Simulation summary

SeZr (P-6m2), in the ZrTe lattice | LDA+SOC | density of states N(E) averaged over approximately EF ± 0.2 eV: 0.176 states/eV per atom | mean Fermi velocity ⟨vF⟩: 2.329 10⁵ m/s
MgPr2Sb4 (P-4m2) | r2SCAN+rVV10 | bulk elastic modulus: 58 GPa
Co2PtSi2 (P4/mbm), (100) face, t_film = 16.5 Å | r2SCAN-L (remark: doubtful: a missing or small moment may come from starting with too little spin, or none) | WF: 4.81 eV
L12 Fe3Ge, Fe_Ge + Ge_Fe antisite pair, charge: 0 | DFT-r2SCAN | E_f (close antisite pair): 1.81 eV
Cr3MnRh12 (P4/mmm) | DFT-r2SCAN | largest spin magnetic moment in an atom-centered sphere: 3.80 μB
Hf2Au8Zn (C2/m) | DFT (LDA) | density of states N(E) averaged over approximately EF ± 0.4 eV: 0.320 states/eV per atom
ZnScAlS4 (Imma), at 600 K | DFT-r2SCAN | lattice thermal conductivity (kL): 3.7 W/m-K | isotopically pure lattice thermal conductivity: 3.7 W/m-K | κL at 100 nm grain size: 2.5 W/m-K | lattice heat diffusivity: 1.8 mm²/s | isochoric heat capacity Cv: 2.08 MJ/(m³ K) | specific-heat-weighted anharmonic phonon linewidth in percent of frequency: 4.9
AgCl6PbPu (P42nm) | r2SCAN+rVV10 | Pu spin moment magnitude (with SOC): 4.54 μB | total spin moment M_spin with spin–orbit coupling (SOC): 4.85 μB per formula unit
tetragonal spinel zinc germanate, hole transport | HSE06+SOC | Seebeck coefficient at 900 K and a carrier concentration of 1e+18 cm⁻³: 844 uV/K | Seebeck coefficient at 900 K and a carrier concentration of 1e+19 cm⁻³: 646 uV/K | Seebeck coefficient at 900 K and a carrier concentration of 1e+20 cm⁻³: 447 uV/K | Seebeck coefficient at 900 K and a carrier concentration of 1e+21 cm⁻³: 250 uV/K
Co2Ge3 (C2/c) | DFT-r2SCAN | bulk modulus −V(∂P/∂V): 126 GPa
trigonal barium zincate (0001) covered by tantalum nitride (10-10) [P-62m] | r2SCAN+rVV10 (remark: this method failed a lab check: work of separation) | work of separation: 3.43 J/m^2
C3CaGa (P6/mmm) | DFT-r2SCAN | theoretical density: 3.48 g/cm^3 | energy relative to competing phases: -37 meV/atom | E_coh: 5.84 eV per atom | density of states at the Fermi level: 0.20 per eV per atom
MgPd9Ta2 (I4/mmm) | DFT-r2SCAN | bulk elastic modulus: 185 GPa
SI2O6 (C2/c), self-trapped hole | r2SCAN+rVV10 | trapping energy: 0.56 eV | height of the level above the top of the valence band: 1.57 eV | structural distortion energy ΔE_dist: 1.01 eV | hopping activation energy Ea: 0.10 eV
SiN2 (Pa-3), +1.2% biaxial strain in the (001) plane | DFT-PBEsol | frequency of the lowest Γ-point optical mode (negative values denote imaginary frequencies): 391.7 1/cm | ε∞ (isotropic average): 5.648 | long-wavelength refractive index n∞ averaged over polarisation directions: 2.377
Rb3GePSe7 (P-1) | r2SCAN+SOC | spin splitting of the valence band: 0.00 meV | linear-in-k valence-band spin-splitting parameter: 0.00 eV Å | magnitude of the conduction-band spin splitting: 0.00 meV | spin-splitting coefficient α for conduction electrons: 0.00 eV Å
CSc6Sn2 (Fm-3m) | DFT-r2SCAN | Sc 3d partial density of states at the Fermi level per eV per Sc atom: 1.15 | Sn 5s partial density of states at the Fermi level per eV per Sn atom: 0.004 | Sn 5p partial density of states at the Fermi level per eV per Sn atom: 0.10 | C 2p partial density of states at the Fermi level per eV per C atom: 0.14
SrAl2Se2S2 (Cccm) | r2SCAN+rVV10 and r2SCAN | Fröhlich coupling constant α for electrons: 1.96 | electron-polaron binding energy Eb: 63 meV | Fröhlich coupling constant α for holes: 2.05 | hole-polaron binding energy Eb: 67 meV | polaron mass for holes: 1.3 mₑ | effective longitudinal optical phonon frequency: 31 meV
calcium peroxide (Immm) | GW (G0W0@r2SCAN) | theoretical minimum direct energy gap: 6.07 eV | quasiparticle residue at the top of the valence band: 0.79 | renormalisation factor Z at the conduction-band minimum: 0.82
La2S3Y (P-3m1) | DFT-r2SCAN | elastic shear modulus: 43.1 GPa | Young's modulus of elasticity: 111 GPa | Poisson's ratio: 0.29 | theoretical density: 5.34 g/cm^3 | bulk modulus −V(∂P/∂V): 88.2 GPa | universal anisotropy: 2.6
Br4GaNp (Imma) | r2SCAN+rVV10 shifted to the HSE06 gap | n(0): 1.93 | electronic dielectric constant: 3.73 | refractive index at 589 nm: 2.00 | long-wavelength birefringence: 0.108 | birefringence at 589 nm: 0.148 | constringence: 17
GeSbSe4 (P-1) | r2SCAN+rVV10 | formation energy: -0.22 eV per atom
CoP2Ru (P21), H_i center | DFT-r2SCAN | binding energy of a single interstitial H atom: -1.08 eV | relaxation volume Ω_rel of an interstitial hydrogen atom: 2.8 Å^3 | difference in total cell magnetic moment (with minus without one interstitial H atom): 0.00 μB
CoGeN2 (P63/mmc) | DFT-PBEsol | second-order elastic constant C33: 507.9 GPa | second-order elastic constant C44: 99.18 GPa | Poisson's ratio from the Hill-averaged bulk and shear moduli: 0.323 | polycrystalline longitudinal sound velocity: 6.963 km s⁻¹ | transverse sound velocity vt of the polycrystalline aggregate: 3.560 km s⁻¹ | elastic-constant Debye temperature TD: 550.3 K